First-principles data

Within harmonic phonons (r2SCAN+U, with PBE+U's Born charges), Cs2KFeF6 double perovskite (element: K) is found to have a r2SCAN+U rms vibrational amplitude of K per Cartesian direction at 0 K of 0.0551 angstrom and a r2SCAN+U rms vibrational amplitude of K per Cartesian direction at 298 K of 0.109 angstrom.